{"formula": "BiSb3Se6", "sg": "P21/m, No. 11", "xc": "derived from AMSET without the carriers' screening of phonons (r²SCAN's bands fitted to HSE06's, with spin-orbit coupling), and from the phonons' Boltzmann equation (r²SCAN+rVV10)", "peak figure of merit with electrons at 600 K for the lattice scaled from 300 K": 0.485}